Calculated properties

formula & symmetry & theory & result \\
\hline
AuSnTe & Pca2$_{1}$ & r2SCAN+rVV10 & unscreened plasma energy of free electrons 3.73 eV; least unscreened plasma energy over polarisations 3.53 eV; lowest plasmon 14.91 eV; sunlight absorbed by an opaque piece 42 %; daylight through a 10 nm film 19 %; width of hyperbolic range 0.00 eV \\
ScHfRhPd & F$\bar{4}$3m & r²SCAN & unscreened plasma energy of free electrons 5.78 eV; lowest plasmon 11.44 eV; plasmonic quality −ε1/ε2 at 633 nm 0.65; sunlight absorbed by an opaque piece 39 %; daylight through a 10 nm film 53 %; mean interband ε2 from 800 to 2500 nm 21 \\